Electron transport in La-Ag-Pb compound LaAgPb (space group P63mc, No. 186) was studied in r2SCAN + SOC (remark: The undoped crystal's own electrons and holes change the coefficient by 10 μV/K or more up to 10²¹ per cm³ at 300 K, up to 10²¹ at 600 K and up to 10²¹ at 900 K, and the second set's often at heavier doping and lower temperature too. Those values hang on the overlap, and on giving electrons and holes the same relaxation time. r2SCAN can close a real gap), where its Seebeck coefficient at 300 K and a carrier concentration of 1e+18 cm⁻³ equals -40 uV/K, its Seebeck coefficient at 300 K and a carrier concentration of 1e+19 cm⁻³ equals -41 uV/K, its Seebeck coefficient at 300 K and a carrier concentration of 1e+20 cm⁻³ equals -50 uV/K and its Seebeck coefficient at 300 K and a carrier concentration of 1e+21 cm⁻³ equals -42 uV/K.

Electron transport in ordered In0.875Al0.125P (space group F-43m, No. 216) was studied in r2SCAN + SOC, where its Seebeck coefficient at 300 K and a carrier concentration of 1e+18 cm⁻³ equals -214 uV/K, its Seebeck coefficient at 300 K and a carrier concentration of 1e+19 cm⁻³ equals -72 uV/K and its Seebeck coefficient at 300 K and a carrier concentration of 1e+20 cm⁻³ equals -28 uV/K.

Within HSE06 + SOC, electrons in CaMg2CrN4 (space group Pmn21) is found to have a Seebeck coefficient at 300 K and a carrier concentration of 1e+18 cm⁻³ of -715 uV/K, a Seebeck coefficient at 300 K and a carrier concentration of 1e+19 cm⁻³ of -517 uV/K, a Seebeck coefficient at 300 K and a carrier concentration of 1e+20 cm⁻³ of -320 uV/K and a Seebeck coefficient at 300 K and a carrier concentration of 1e+21 cm⁻³ of -131 uV/K.

Electron transport in strontium scandium niobium oxide Sr2ScNbO6 (space group C2/m, No. 12) was studied in r2SCAN + SOC, where its Seebeck coefficient at 300 K and a carrier concentration of 1e+18 cm⁻³ equals -562 uV/K, its Seebeck coefficient at 300 K and a carrier concentration of 1e+19 cm⁻³ equals -367 uV/K, its Seebeck coefficient at 300 K and a carrier concentration of 1e+20 cm⁻³ equals -196 uV/K and its Seebeck coefficient at 300 K and a carrier concentration of 1e+21 cm⁻³ equals -91 uV/K.

Electron transport in rubidium telluride Rb2Te5 (space group C2/m, No. 12) was studied in HSE06 + SOC, where its Seebeck coefficient at 300 K and a carrier concentration of 1e+18 cm⁻³ equals -521 uV/K, its Seebeck coefficient at 300 K and a carrier concentration of 1e+19 cm⁻³ equals -328 uV/K, its Seebeck coefficient at 300 K and a carrier concentration of 1e+20 cm⁻³ equals -162 uV/K and its Seebeck coefficient at 300 K and a carrier concentration of 1e+21 cm⁻³ equals -40 uV/K.

Within HSE06 + SOC, electron transport in Ba3(BO3)P (space group P63/mmc, No. 194) is found to have a Seebeck coefficient at 300 K and a carrier concentration of 1e+18 cm⁻³ of -560 uV/K, a Seebeck coefficient at 300 K and a carrier concentration of 1e+19 cm⁻³ of -363 uV/K, a Seebeck coefficient at 300 K and a carrier concentration of 1e+20 cm⁻³ of -176 uV/K and a Seebeck coefficient at 300 K and a carrier concentration of 1e+21 cm⁻³ of -62 uV/K.

Within HSE06 + SOC, hole carriers in copper mercury gallium sulfide CuHg2GaS4 (space group I-4, No. 82) is found to have a Seebeck coefficient at 300 K and a carrier concentration of 1e+18 cm⁻³ of 592 uV/K, a Seebeck coefficient at 300 K and a carrier concentration of 1e+19 cm⁻³ of 395 uV/K, a Seebeck coefficient at 300 K and a carrier concentration of 1e+20 cm⁻³ of 208 uV/K and a Seebeck coefficient at 300 K and a carrier concentration of 1e+21 cm⁻³ of 67 uV/K.

Electrons in CdZnTe2 (space group Cm) was studied in HSE06 + SOC, where its Seebeck coefficient at 300 K and a carrier concentration of 1e+18 cm⁻³ equals -220 uV/K and its Seebeck coefficient at 300 K and a carrier concentration of 1e+19 cm⁻³ equals -74 uV/K.

Electron transport in silver zinc fluoride AgZnF3 (space group R-3c, No. 167) was studied in HSE06 + SOC, where its Seebeck coefficient at 300 K and a carrier concentration of 1e+18 cm⁻³ equals -389 uV/K, its Seebeck coefficient at 300 K and a carrier concentration of 1e+19 cm⁻³ equals -199 uV/K and its Seebeck coefficient at 300 K and a carrier concentration of 1e+20 cm⁻³ equals -61 uV/K.

Electrons in Sr4Al6O12Se (space group I-43m) was studied in r2SCAN + SOC, where its Seebeck coefficient at 300 K and a carrier concentration of 1e+18 cm⁻³ equals -380 uV/K, its Seebeck coefficient at 300 K and a carrier concentration of 1e+19 cm⁻³ equals -192 uV/K and its Seebeck coefficient at 300 K and a carrier concentration of 1e+20 cm⁻³ equals -58 uV/K.

Within r2SCAN + SOC, electrons in Bi2Ge2Te5 (space group R3m) (remark: The undoped crystal's own electrons and holes change the coefficient by 10 μV/K or more up to 10²⁰ per cm³ at 300 K, up to 10²⁰ at 600 K and up to 10²¹ at 900 K, and the second set's often at heavier doping and lower temperature too. Those values, of which some even have their sign reversed, hang on the overlap, and on giving electrons and holes the same relaxation time. r2SCAN can close a real gap. HSE06 gives these bands no gap) is found to have a Seebeck coefficient at 300 K and a carrier concentration of 1e+18 cm⁻³ of 44 uV/K, a Seebeck coefficient at 300 K and a carrier concentration of 1e+19 cm⁻³ of 33 uV/K, a Seebeck coefficient at 300 K and a carrier concentration of 1e+20 cm⁻³ of -82 uV/K and a Seebeck coefficient at 300 K and a carrier concentration of 1e+21 cm⁻³ of -53 uV/K.

Electrons in Zn3SeS2 (space group Cc) was studied in r2SCAN + SOC, where its Seebeck coefficient at 300 K and a carrier concentration of 1e+18 cm⁻³ equals -270 uV/K, its Seebeck coefficient at 300 K and a carrier concentration of 1e+19 cm⁻³ equals -104 uV/K and its Seebeck coefficient at 300 K and a carrier concentration of 1e+20 cm⁻³ equals -27 uV/K.

Electron transport in lanthanum yttrium nitride La5YN6 (space group C2/m, No. 12) was studied in r2SCAN + SOC (remark: The undoped crystal's own electrons and holes change the coefficient by 10 μV/K or more up to 10¹⁸ per cm³ at 300 K, up to 10¹⁹ at 600 K and up to 10²⁰ at 900 K, and the second set's often at heavier doping and lower temperature too. Those values hang on the gap, and on giving electrons and holes the same relaxation time. r2SCAN usually makes a gap too narrow. HSE06 gives these bands a gap of 0.74 eV), where its Seebeck coefficient at 300 K and a carrier concentration of 1e+18 cm⁻³ equals -423 uV/K, its Seebeck coefficient at 300 K and a carrier concentration of 1e+19 cm⁻³ equals -251 uV/K, its Seebeck coefficient at 300 K and a carrier concentration of 1e+20 cm⁻³ equals -94 uV/K and its Seebeck coefficient at 300 K and a carrier concentration of 1e+21 cm⁻³ equals -24 uV/K.

Within HSE06 + SOC, electron transport in InGeTe3 (space group P-31m, No. 162) is found to have a Seebeck coefficient at 300 K and a carrier concentration of 1e+18 cm⁻³ of -474 uV/K, a Seebeck coefficient at 300 K and a carrier concentration of 1e+19 cm⁻³ of -285 uV/K, a Seebeck coefficient at 300 K and a carrier concentration of 1e+20 cm⁻³ of -122 uV/K and a Seebeck coefficient at 300 K and a carrier concentration of 1e+21 cm⁻³ of -31 uV/K.

Electrons in K2BaCr2O8 (space group R-3m) was studied in HSE06 + SOC, where its Seebeck coefficient at 300 K and a carrier concentration of 1e+18 cm⁻³ equals -727 uV/K, its Seebeck coefficient at 300 K and a carrier concentration of 1e+19 cm⁻³ equals -529 uV/K, its Seebeck coefficient at 300 K and a carrier concentration of 1e+20 cm⁻³ equals -332 uV/K and its Seebeck coefficient at 300 K and a carrier concentration of 1e+21 cm⁻³ equals -146 uV/K.

Within HSE06 + SOC, hole carriers in Sr2Bi2O2Se3 (space group C2/m, No. 12) is found to have a Seebeck coefficient at 300 K and a carrier concentration of 1e+18 cm⁻³ of 418 uV/K, a Seebeck coefficient at 300 K and a carrier concentration of 1e+19 cm⁻³ of 230 uV/K, a Seebeck coefficient at 300 K and a carrier concentration of 1e+20 cm⁻³ of 106 uV/K and a Seebeck coefficient at 300 K and a carrier concentration of 1e+21 cm⁻³ of 34 uV/K.

Electron transport in thenardite (Na2SO4) (space group Fddd, No. 70) was studied in HSE06 + SOC, where its Seebeck coefficient at 300 K and a carrier concentration of 1e+18 cm⁻³ equals -410 uV/K, its Seebeck coefficient at 300 K and a carrier concentration of 1e+19 cm⁻³ equals -219 uV/K and its Seebeck coefficient at 300 K and a carrier concentration of 1e+20 cm⁻³ equals -72 uV/K.

Within HSE06 + SOC, electrons in CuCd2GaTe4 (space group I-42m) is found to have a Seebeck coefficient at 300 K and a carrier concentration of 1e+18 cm⁻³ of -208 uV/K, a Seebeck coefficient at 300 K and a carrier concentration of 1e+19 cm⁻³ of -73 uV/K and a Seebeck coefficient at 300 K and a carrier concentration of 1e+20 cm⁻³ of -55 uV/K.

Hole carriers in YSb3S6 (space group P21/m, No. 11) was studied in r2SCAN + SOC (remark: The undoped crystal's own electrons and holes change the coefficient by 10 μV/K or more up to 10¹⁸ per cm³ at 900 K, and the second set's often at heavier doping and lower temperature too. Those values hang on the gap, and on giving electrons and holes the same relaxation time. r2SCAN usually makes a gap too narrow. HSE06 gives these bands a gap of 1.49 eV), where its Seebeck coefficient at 300 K and a carrier concentration of 1e+18 cm⁻³ equals 542 uV/K, its Seebeck coefficient at 300 K and a carrier concentration of 1e+19 cm⁻³ equals 345 uV/K and its Seebeck coefficient at 300 K and a carrier concentration of 1e+20 cm⁻³ equals 155 uV/K.

Hole carriers in gallium aluminum nitride GaAl2N3 (space group Cc, No. 9) was studied in HSE06 + SOC, where its Seebeck coefficient at 300 K and a carrier concentration of 1e+18 cm⁻³ equals 698 uV/K, its Seebeck coefficient at 300 K and a carrier concentration of 1e+19 cm⁻³ equals 500 uV/K, its Seebeck coefficient at 300 K and a carrier concentration of 1e+20 cm⁻³ equals 304 uV/K and its Seebeck coefficient at 300 K and a carrier concentration of 1e+21 cm⁻³ equals 127 uV/K.

Within r2SCAN + SOC, hole carriers in orthorhombic RuB2 (remark: The undoped crystal's own electrons and holes change the coefficient by 10 μV/K or more up to 10²¹ per cm³ at 300 K, up to 10²¹ at 600 K and up to 10²¹ at 900 K, and the second set's often at heavier doping and lower temperature too. Those values, of which some even have their sign reversed, hang on the overlap, and on giving electrons and holes the same relaxation time. r2SCAN can close a real gap. HSE06 gives these bands no gap) is found to have a Seebeck coefficient at 300 K and a carrier concentration of 1e+18 cm⁻³ of 0 uV/K, a Seebeck coefficient at 300 K and a carrier concentration of 1e+19 cm⁻³ of 0 uV/K, a Seebeck coefficient at 300 K and a carrier concentration of 1e+20 cm⁻³ of 0 uV/K and a Seebeck coefficient at 300 K and a carrier concentration of 1e+21 cm⁻³ of 1 uV/K.

Within HSE06 + SOC, electrons in Rb2TiF6 (space group P63mc) (remark: The electrons are so heavy that they may hop rather than move in bands, which the calculation assumes) is found to have a Seebeck coefficient at 300 K and a carrier concentration of 1e+18 cm⁻³ of -899 uV/K, a Seebeck coefficient at 300 K and a carrier concentration of 1e+19 cm⁻³ of -701 uV/K, a Seebeck coefficient at 300 K and a carrier concentration of 1e+20 cm⁻³ of -502 uV/K and a Seebeck coefficient at 300 K and a carrier concentration of 1e+21 cm⁻³ of -302 uV/K.

Hole carriers in calcium bismuth oxide CaBiO3 (space group R3, No. 146) was studied in HSE06 + SOC, where its Seebeck coefficient at 300 K and a carrier concentration of 1e+18 cm⁻³ equals 678 uV/K, its Seebeck coefficient at 300 K and a carrier concentration of 1e+19 cm⁻³ equals 479 uV/K, its Seebeck coefficient at 300 K and a carrier concentration of 1e+20 cm⁻³ equals 283 uV/K and its Seebeck coefficient at 300 K and a carrier concentration of 1e+21 cm⁻³ equals 103 uV/K.

Electron transport in Ba2H3Br (space group P-3m1, No. 164) was studied in HSE06 + SOC, where its Seebeck coefficient at 300 K and a carrier concentration of 1e+18 cm⁻³ equals -522 uV/K, its Seebeck coefficient at 300 K and a carrier concentration of 1e+19 cm⁻³ equals -326 uV/K, its Seebeck coefficient at 300 K and a carrier concentration of 1e+20 cm⁻³ equals -146 uV/K and its Seebeck coefficient at 300 K and a carrier concentration of 1e+21 cm⁻³ equals -54 uV/K.